{"formula": "LaZnPO", "sg": "P4/nmm", "xc": "HSE06 + SOC", "electrical conductivity per relaxation time σ/τ of the undoped material at 900 K [×10¹⁸ per Ω m s]": 0.0012}